Computed values

According to r²SCAN, Zn2CaP2 in P-3m1, trigonal has a density of 4.07 g/cm³, a decomposition energy ΔE_d (compound minus competing phases) of -104 meV/atom and a cohesive energy of the solid of 3.21 eV per atom. At the r²SCAN level, V2Ni4Pt3 in P-1 shows an electric field gradient V_zz at V of 1.38 ×10²¹ V/m², an electric field gradient asymmetry η at the vanadium nucleus of 0.75, a magnitude of C_Q(V) of 1.73 MHz and a highest V NQR frequency of 0.350 MHz. At the r2SCAN+U level, TmCoO3 in Pnma (at 300 K) shows a κ_L along a in a single 100 nm grain of 6.7 W/m·K, a grain-interior phonon thermal conductivity parallel to b at 100 nm grain size of 6.3 W/m·K and a κ_L ∥ c (within one 100 nm grain) of 5.7 W/m·K. According to r2SCAN+U, Np3NaK4O8 in R-3m, rhombohedral has a number of 2p electrons per oxygen atom in filled states of 4.9 and a normalized first moment of the occupied O 2p projected density of states about E_F of -4.47 eV. At the PET-OMAD-S (machine-learned potential) level, Al3V4 in I4/mmm, tetragonal shows a Hill shear modulus of 57.17 GPa, an aggregate Young's modulus Y (VRH) of 150.5 GPa, an elastic stiffness constant C11 of 178.2 GPa, an elastic stiffness constant C12 of 140.3 GPa, an elastic stiffness constant C13 of 94.75 GPa and an elastic stiffness constant C33 of 211.7 GPa. At the r²SCAN level, MgSO4 in Pnma (at 300 K) shows a third-order force as a percentage of the second-order force for classical thermal displacements of 12, a percentage contribution of four-phonon processes to the scattering of heat-carrying phonons of 11 and a wave-like tunneling share of κ_L in percent of 5. At the r²SCAN level, AlLu3O6 in Cmc2_1, orthorhombic (at T = 300 K) shows a third-order force as a percentage of the second-order force for classical thermal displacements of 15, a percentage contribution of four-phonon processes to the scattering of heat-carrying phonons of 6 and a wave-like tunneling share of κ_L in percent of 7. At the LDA+U level, HfK2TeO6 in Fm-3m, cubic shows a theoretical band gap of 2.68 eV. At the r²SCAN level, BaSi (barium monosilicide) in Cmcm, orthorhombic shows a plasma frequency along the a axis of 1.3 eV, a plasma energy ħω_p in the b direction of 1.1 eV and a ħω_p,c of 2.4 eV. At the r2SCAN+U level, CuMnV4O12 in C2 shows an average Bader charge of Cu of 1.34 e, an average Bader charge of Mn of 1.68 e, an average Bader charge of V of 2.31 e and an average Bader charge of O of -1.02 e. At the r²SCAN level, ScNbO4 (scandium orthoniobate) in Pnc2, orthorhombic (at T = 300 K) shows a phonon thermal conductivity (κ_ph) of 7.6 W/m·K, a monoisotopic lattice thermal conductivity of 7.6 W/m·K, a phonon thermal conductivity for a grain size of 100 nm of 5.3 W/m·K, a lattice contribution to the thermal diffusivity of 2.9 mm²/s, a constant-volume heat capacity of 2.66 MJ/(m³ K) and an anharmonic phonon linewidth as a percentage of phonon frequency (weighted by heat capacity) of 1.8. According to r2SCAN+rVV10, K2IBr in R-3m, rhombohedral has an average Bader charge of K of 0.83 e, an average Bader charge of I of -0.82 e and an average Bader charge of Br of -0.85 e. According to HSE06 with spin–orbit coupling, electrons in Sr3CaF8 in I4/mmm has a Seebeck coefficient α for a doping density of 1e+18/cm³ at 600 K of -503 μV K⁻¹, a Seebeck coefficient α for a doping density of 1e+19/cm³ at 600 K of -307 μV K⁻¹ and a Seebeck coefficient α for a doping density of 1e+20/cm³ at 600 K of -130 μV K⁻¹. At the r²SCAN level, Al2Nb4CN in P-3m1, trigonal shows an electric field gradient V_zz at N of -0.71 ×10²¹ V/m², an electric field gradient asymmetry η at the nitrogen nucleus of 0.00, a magnitude of C_Q(N) of 0.348 MHz and a highest N NQR frequency of 0.261 MHz. At the HSE level, Co3ZrGe2Si2 in Pm, monoclinic (remark: doubtful: it relaxed to a cell whose proportions differ from the given one's by over 8%) shows an electronic DOS in a window of about ±0.2 eV centered on the Fermi energy of 0.390 states/eV per atom, a Hill shear modulus of 54.60 GPa, an aggregate Young's modulus Y (VRH) of 146.6 GPa, a ν_H of 0.342, a polycrystalline longitudinal sound velocity of 5.629 km s⁻¹ and a shear sound speed (polycrystalline) of 2.757 km s⁻¹. At the r²SCAN level, Mg7Ca in Fm-3m, cubic shows a Re(ε) at 633 nm of -21 and an imaginary relative permittivity (2nk) at 633 nm of 4.4. According to r²SCAN, NpTlRb2O6 in I4/mmm, tetragonal has a m_h* (ab plane) of 4.1 m₀ and a m_h* along c of 1.5 m₀. According to r²SCAN, AuTi in P4/mmm, tetragonal has an electric field gradient V_zz at Ti of 2.66 ×10²¹ V/m², an electric field gradient asymmetry η at the titanium nucleus of 0.00, a magnitude of C_Q(Ti) of 15.9 MHz and a highest Ti NQR frequency of 3.41 MHz. At the HSE level, the RhMo4V5(110) surface in P4/mmm, tetragonal (t_film = 6.4 Å) (remark: doubtful) shows an electronic DOS in a window of about ±0.2 eV centered on the Fermi energy of 0.875 states/eV per atom. According to r²SCAN, CrPd in Pnma has a net spin moment of 0.00 μ_B/atom. According to r²SCAN, PtAs in P6_3/mmc, hexagonal has a net spin moment of 0.00 μ_B/atom. According to r2SCAN+rVV10, PdNi2Te6 in P-31m, trigonal has a second-order elastic constant C11 of 136 GPa, a second-order elastic constant C12 of 48.9 GPa, a second-order elastic constant C13 of 33.6 GPa, a second-order elastic constant C33 of 60.7 GPa, a second-order elastic constant C44 of 18.9 GPa and a second-order elastic constant C15 of 9.0 GPa. At the r2SCAN+DMFT at 600 K with a fixed double counting level, IrMn5 in Cmmm, orthorhombic (double counting: fixed, bands: r2scan, kelvin: 600) shows a smaller of the magnetic-ion shares of the valence and conduction band edge states in DMFT, taken as 0 when no gap exists or a wide band sets it of 0.00 % and an average long-lived magnetic moment of the Mn atoms from DMFT of 2.77 Bohr magnetons. At the r2SCAN with HSE06 band edges level, a N substitutional on S (NS) in Cu2CaS2 in P-3m1, trigonal shows a transition level ε(0/-1) measured from the VBM of 0.07 eV and a transition level ε(0/-1) measured down from the CBM of 2.35 eV. According to r2SCAN with spin–orbit coupling, SnRb3Br6 in R-3, rhombohedral has a VB spin splitting of 0.00 meV, a valence-band spin-splitting coefficient α of 0.00 eV Å, a conduction-electron spin splitting of 0.00 meV and a conduction-band spin-splitting constant α of 0.00 eV Å. At the WC level, Co2PtFeMn2 in P4mm, tetragonal (remark: doubtful: it includes the strain energy of another functional's geometry) shows a formation energy from the elements of -0.02 eV per atom. According to r²SCAN, Cd2CuCs3F9 in C2/m, monoclinic has a theoretical direct band gap of 1.01 eV. At the r2SCAN+rVV10 and r2SCAN level, Sb2O5C in Cm, monoclinic shows an effective longitudinal optical phonon frequency of 53 meV. At the optPBE-vdW level, VAs (vanadium monoarsenide) in I4_1md, tetragonal (remark: without LO-TO splitting) shows a highest phonon wavenumber at q = 0 (without LO–TO splitting) of 286 1/cm. According to r2SCAN+rVV10, PtN2O2 in R-3m (at 3 GPa) has a minimum optical phonon frequency ω_min at the Γ point (imaginary modes negative) of 89.71 1/cm. At the r²SCAN level, pyrite-type gold diantimonide shows an orientation-averaged linear expansion coefficient α(300 K) of 10.7 10⁻⁶/K, an average linear thermal expansion coefficient between 300 and 1000 K of 11.0 10⁻⁶/K, a mean linear CTE at 300 K (full QHA) of 11.4 10⁻⁶/K, an electronic contribution to the thermal expansion coefficient of 0.1 10⁻⁶/K, a Gruneisen constant at 300 K of 1.60 and an isochoric temperature derivative of pressure at 300 K of 2.6 MPa/K. According to r²SCAN, A15 Nb3Si in Pm-3n, cubic has an a* − b* of -6.4.